We ran r2SCAN shifted to the HSE06 gap on K2U2MoO10 in P21/c and found that its long-wavelength limit of the optical refractive index n_∞ is 1.87, its optical dielectric constant is 3.50, its real part of the complex refractive index at 589 nm is 1.92, its Δn (long-wavelength limit) is 0.008, its birefringence Δn at 589 nm is 0.027 and its Abbe coefficient is 24.
We ran r2SCAN on Hg2P3Cl in C2/c (evaluated at temperature T = 600 K) and found that its phononic part of the thermal conductivity is 0.73 W m⁻¹ K⁻¹, its lattice thermal conductivity κ_pure of isotopically pure material is 0.73 W m⁻¹ K⁻¹, its κ_lat (grain size 100 nm) is 0.64 W m⁻¹ K⁻¹, its lattice contribution to the thermal diffusivity is 0.40 mm²/s, its constant-volume heat capacity is 1.81 MJ/(m³ K) and its heat-capacity-weighted phonon–phonon linewidth in per cent of frequency is 7.1.
We ran r2SCAN on MnCr2S4 in C2/m and found that its stiffness coefficient c44 is 44.3 GPa, its stiffness coefficient c55 is 41.9 GPa, its stiffness coefficient c66 is 43.3 GPa, its stiffness coefficient c15 is -7.1 GPa, its stiffness coefficient c25 is -6.8 GPa and its stiffness coefficient c35 is -8.4 GPa.
When a VMo3(010) slab in Immm (t_film = 4.4 Å) is calculated with HSE12s, the workfunction is 4.47 eV.
When HfTiGe in I4/mmm is calculated with PBEsol, the electronic density of states near the Fermi level (within about 0.4 eV) is 0.851 states/eV per atom.
When a random substitutional alloy of MoxRu1−xS2 (x = 0.85) in R3m is calculated with r2SCAN+rVV10, the ΔE_f is -0.86 eV atom⁻¹.
When CdZnO2 in Pmn21 is calculated with r2SCAN, the energy separation between the two highest valence bands is 0.00 eV.
When Zr5Ru in Cmmm is calculated with SG4, the ΔE_f is -0.18 eV atom⁻¹.
When C12H24Ca2N6NiO24 in P-1 is calculated with HSE06, the calculated band gap is 3.84 eV.
We ran r2SCAN on CsSrBr3 in Pnma and found that its G is 7 GPa and its Young's modulus is 19 GPa.
When Cu3N in Pm-3m is calculated with r2SCAN, the ΔE_f is 0.24 eV atom⁻¹. As measured, it has a formation enthalpy of 74.4 kJ/mol, or 0.193 eV/atom (D0_9, 298.15 K).
When TeS2 in R-3m is calculated with r2SCAN+rVV10, the mean Te Bader volume is 19.6 Å^3 and the mean S Bader volume is 27.6 Å^3.
We ran r2SCAN+U shifted to the HSE06 gap on Na2Mn3O7 in P-1 and found that its long-wavelength limit of the optical refractive index n_∞ is 2.16, its optical dielectric constant is 4.65, its real part of the complex refractive index at 589 nm is 2.26, its Δn (long-wavelength limit) is 0.283, its birefringence Δn at 589 nm is 0.332 and its Abbe coefficient is 16.
We ran r2SCAN on Zn2SSe in P3m1 (at 1 GPa) and found that its volume change is -1.359 %.
We ran r2SCAN+rVV10 on K2TlPbCl6 in P21/c and found that its absolute local spin moment on Tl including SOC is 0.19 Bohr magnetons.
When an Y_i center in YOF in Pnma is calculated with DD-RSH-CAM, the (0/1-) CTL above the VBM is 7.68 eV and the (0/1-) CTL below the CBM is 0.83 eV.
When Ag12Ga3Sn in P4/mmm is calculated with r2SCAN, the number of 5s electrons per tin atom in filled states is 1.7, the occupied Sn 5s band center relative to the Fermi level is -7.42 eV, the number of 5p electrons per tin atom in filled states is 3.1 and the occupied Sn 5p band center relative to the Fermi level is -3.36 eV.
We ran r2SCAN on SrCa2 in I4/mmm and found that its modulus of the calcium nuclear quadrupole coupling e²Qq/h is 0.099 MHz and its highest-frequency Ca NQR line is 0.021 MHz.
We ran HSE06 on La3YBiSb3 in Amm2 and found that its electronic density of states near the Fermi level (within about 0.2 eV) is 0.073 states/eV per atom.
When Te-In glass (12 at.% In, balance Te) is calculated with r2SCAN with HSE06's shift (remark: a learned potential made the glass), the RI at 1550 nm is 4.798.
When Cu3TaTe4 in P-43m is calculated with r2SCAN+rVV10 and r2SCAN, the main Raman peak position is 181 cm^-1, the strongest Raman peak area as % of total spectral area is 60, the scattering efficiency of the most intense Raman band is 8900 ×10⁻⁹ per cm per sr, the Raman efficiency (total) is 15000 ×10⁻⁹ per cm per sr and the orientationally averaged clamped-ion permittivity is 8.85.
We ran r2SCAN on V3Ir3Ge2Si in P-62m (on the lattice of Nb3Ir3Ge2Si) and found that its electronic density of states near the Fermi level (within about 0.2 eV) is 0.345 states/eV per atom, its degree of spin polarisation around E_F is 5.67 % and its largest on-site spin moment is 1.888 Bohr magnetons.
When MoRu3Si2 in P4/mmm is calculated with HSE12s, the volume is 12.7 A^3/atom.
We ran HSE06 on NaLiCdO2 in P3m1 and found that its calculated E_g^dir is 2.275 eV.